formula; symmetry; system; method; remark; result
alpha-P3N5; C2/c; holes; r2SCAN with spin–orbit coupling; -; "Seebeck coefficient at 900 K (doping 1e+18 per cm³) 672 μV/K; Seebeck coefficient at 900 K (doping 1e+19 per cm³) 475 μV/K; Seebeck coefficient at 900 K (doping 1e+20 per cm³) 283 μV/K"
double perovskite barium zinc tungstate; -; electron carriers; HSE06 with spin–orbit coupling; -; "Seebeck coefficient at 900 K (doping 1e+18 per cm³) -786 μV/K; Seebeck coefficient at 900 K (doping 1e+19 per cm³) -588 μV/K; Seebeck coefficient at 900 K (doping 1e+20 per cm³) -390 μV/K; Seebeck coefficient at 900 K (doping 1e+21 per cm³) -195 μV/K"
praseodymium oxyselenide; P-3m1; electron carriers; HSE; -; "Seebeck coefficient at 900 K (doping 1e+18 per cm³) -635 μV/K; Seebeck coefficient at 900 K (doping 1e+19 per cm³) -438 μV/K; Seebeck coefficient at 900 K (doping 1e+20 per cm³) -245 μV/K; Seebeck coefficient at 900 K (doping 1e+21 per cm³) -95 μV/K"
Ca2 Cd1 P2; Cmc2_1; free holes; HSE06 with spin–orbit coupling; -; "Seebeck coefficient at 900 K (doping 1e+18 per cm³) 653 μV/K; Seebeck coefficient at 900 K (doping 1e+19 per cm³) 456 μV/K; Seebeck coefficient at 900 K (doping 1e+20 per cm³) 272 μV/K; Seebeck coefficient at 900 K (doping 1e+21 per cm³) 128 μV/K"
La3 O7 Ta1; P-1; electron carriers; HSE06 with spin–orbit coupling; -; "Seebeck coefficient at 900 K (doping 1e+18 per cm³) -734 μV/K; Seebeck coefficient at 900 K (doping 1e+19 per cm³) -536 μV/K; Seebeck coefficient at 900 K (doping 1e+20 per cm³) -338 μV/K; Seebeck coefficient at 900 K (doping 1e+21 per cm³) -142 μV/K"
Cu1 F1 Se1 Sn1; P4/nmm; electron carriers; HSE06 with spin–orbit coupling; -; "Seebeck coefficient at 900 K (doping 1e+18 per cm³) -641 μV/K; Seebeck coefficient at 900 K (doping 1e+19 per cm³) -454 μV/K; Seebeck coefficient at 900 K (doping 1e+20 per cm³) -264 μV/K; Seebeck coefficient at 900 K (doping 1e+21 per cm³) -112 μV/K"
Bi1 Cu1 O1 Se2 Sr1; P2_1/m; free holes; r2SCAN with spin–orbit coupling; The undoped crystal's own electrons and holes change the coefficient by 10 μV/K or more up to 10¹⁸ per cm³ at 600 K and up to 10¹⁹ at 900 K, and the second set's often at heavier doping and lower temperature too. Those values, of which some even have their sign reversed, hang on the gap, and on giving electrons and holes the same relaxation time. r2SCAN usually makes a gap too narrow. HSE06 gives these bands a gap of 1.40 eV; "Seebeck coefficient at 900 K (doping 1e+18 per cm³) -207 μV/K; Seebeck coefficient at 900 K (doping 1e+19 per cm³) 397 μV/K; Seebeck coefficient at 900 K (doping 1e+20 per cm³) 368 μV/K; Seebeck coefficient at 900 K (doping 1e+21 per cm³) 178 μV/K"
F4 H1 K1 O1 Te1; P2_1; free holes; HSE06 with spin–orbit coupling; The holes are so heavy that they may hop rather than move in bands, which the calculation assumes; "Seebeck coefficient at 900 K (doping 1e+18 per cm³) 848 μV/K; Seebeck coefficient at 900 K (doping 1e+19 per cm³) 649 μV/K; Seebeck coefficient at 900 K (doping 1e+20 per cm³) 450 μV/K; Seebeck coefficient at 900 K (doping 1e+21 per cm³) 248 μV/K"
Ag5 Ba2 S6 Y1; C2/m; free holes; r2SCAN with spin–orbit coupling; -; "Seebeck coefficient at 900 K (doping 1e+18 per cm³) 683 μV/K; Seebeck coefficient at 900 K (doping 1e+19 per cm³) 485 μV/K; Seebeck coefficient at 900 K (doping 1e+20 per cm³) 292 μV/K; Seebeck coefficient at 900 K (doping 1e+21 per cm³) 134 μV/K"
Cs(NH3)NH2; Pnma; electrons; r2SCAN with spin–orbit coupling; -; "Seebeck coefficient at 900 K (doping 1e+18 per cm³) -529 μV/K; Seebeck coefficient at 900 K (doping 1e+19 per cm³) -333 μV/K; Seebeck coefficient at 900 K (doping 1e+20 per cm³) -152 μV/K"
Bi4 Ge1 Te7; P-3m1; free holes; r2SCAN with spin–orbit coupling; The undoped crystal's own electrons and holes change the coefficient by 10 μV/K or more up to 10¹⁹ per cm³ at 300 K, up to 10²⁰ at 600 K and up to 10²⁰ at 900 K, and the second set's often at heavier doping and lower temperature too. Those values hang on the gap, and on giving electrons and holes the same relaxation time. r2SCAN can close a real gap. HSE06 gives these bands a gap of 0.01 eV; Seebeck coefficient at 900 K (doping 1e+20 per cm³) 127 μV/K
Bi1 F8 Ta1; P2_1/m; free holes; HSE06 with spin–orbit coupling; The holes are so heavy that they may hop rather than move in bands, which the calculation assumes; "Seebeck coefficient at 900 K (doping 1e+18 per cm³) 821 μV/K; Seebeck coefficient at 900 K (doping 1e+19 per cm³) 623 μV/K; Seebeck coefficient at 900 K (doping 1e+20 per cm³) 424 μV/K; Seebeck coefficient at 900 K (doping 1e+21 per cm³) 225 μV/K"